{"formula": "intermetallic TaNb₁₁", "case": "film, in (001) orientation,, ~15 Å thick, outermost Nb replaced by W", "xc": "DFT (PBEsol)", "E_vac − E_F [eV]": 4.14}